| Crystal | Symmetry | System | Functional | Remark | Result |
|---|---|---|---|---|---|
| Ba3BiN | P63/mmc | - | r²SCAN+SOC | The undoped crystal's own electrons and holes change the coefficient by 10 μV/K or more up to 10¹⁸ per cm³ at 900 K, and the second set's often at heavier doping and lower temperature too. Those values hang on the gap, and on giving electrons and holes the same relaxation time. r2SCAN usually makes a gap too narrow. HSE06 gives these bands a gap of 0.99 eV | intrinsic carrier concentration n_i at T = 600 K 1.8e+16 cm^-3; intrinsic carrier concentration n_i at T = 900 K 5.4e+17 cm^-3 |
| SrSi2O5 | Cmce | (110) surface, ending in half a plane of Si2O4 over SrSiO3, SrSiO3 and Si2O4, from the bulk band edges | HSE06 hybrid DFT | - | surface ionization energy 7.74 eV |
| hexagonal Zr₆RhBi₂ | P6̄2m, hexagonal | - | r2SCAN meta-GGA | - | atomic volume 22.6 Å3/atom |
| tetragonal Ta₅VSb₂ | P4̄m2, tetragonal | - | r2SCAN meta-GGA | - | tantalum 5d density of states at the Fermi energy per eV per tantalum atom 0.34; vanadium 3d density of states at the Fermi energy per eV per vanadium atom 0.72; antimony 5s density of states at the Fermi energy per eV per antimony atom 0.003; antimony 5p density of states at the Fermi energy per eV per antimony atom 0.019 |
| orthorhombic HgBeS₂ | Pna2₁, orthorhombic | n-type conduction | r²SCAN+SOC | - | Seebeck coefficient α for a doping density of 1e+18/cm³ at 300 K -322 μV K⁻¹; Seebeck coefficient α for a doping density of 1e+19/cm³ at 300 K -143 μV K⁻¹; Seebeck coefficient α for a doping density of 1e+20/cm³ at 300 K -41 μV K⁻¹ |
| cubic In₄GeS₄ | Pa3̄, cubic | n-type conduction | HSE06 hybrid DFT | - | Seebeck coefficient α for a doping density of 1e+18/cm³ at 300 K -267 μV K⁻¹; Seebeck coefficient α for a doping density of 1e+19/cm³ at 300 K -102 μV K⁻¹; Seebeck coefficient α for a doping density of 1e+20/cm³ at 300 K -26 μV K⁻¹ |
| Li6Ni5O10 | P-1 | - | r²SCAN+U | - | nickel 3d density of states at the Fermi energy per eV per nickel atom 0.23; oxygen 2p density of states at the Fermi energy per eV per oxygen atom 0.27 |
| orthorhombic Cs₂K₅Au₃ | Cmc2₁, orthorhombic | - | r2SCAN meta-GGA | - | total magnetic moment per atom 0.00 μB/atom |
| rhombohedral Ba₃Lu₄O₉ | R3, rhombohedral | - | r2SCAN meta-GGA | - | static dielectric constant 27.9 |
| cubic scandium chromite | P2₁3, cubic | - | r²SCAN+U | - | formation enthalpy -3.08 eV atom⁻¹ |
| Cs2SrInSb2 | Ibam | - | r²SCAN+rVV10 | - | calculated E_g^SOC 0.00 eV |
| orthorhombic Sr₃Pt₂Sn₃ | Cmcm, orthorhombic | - | r2SCAN meta-GGA | - | second-order elastic constant C44 22.8 GPa; second-order elastic constant C55 33.1 GPa; second-order elastic constant C66 24.1 GPa |
| sulvanite-type Cu3TaS4 | P-43m | interstitial Cu, in the growth that favours it most | r²SCAN with HSE06 band edges | further charges may be stable | formation energy at the VBM for charge state +1 -0.39 eV; formation energy at the VBM for charge state 0 1.74 eV |
| monoclinic Y₂Ti₄O₁₁ | C2/c, monoclinic | - | r2SCAN meta-GGA | - | calculated E_g 3.65 eV |
| orthorhombic Ca₆Ni₂In | Immm, orthorhombic | - | r2SCAN meta-GGA | - | number of electrons outside the atoms per formula unit 0.62 |
| tetragonal Sc₂MgCSb | P4/mmm, tetragonal | - | r2SCAN meta-GGA | - | modulus of rigidity (G) 76.2 GPa; Young's modulus E 182 GPa; ν 0.19; calculated density 4.57 g/cm^3; bulk modulus 98.1 GPa; universal elastic anisotropy (A_U) 0.02 |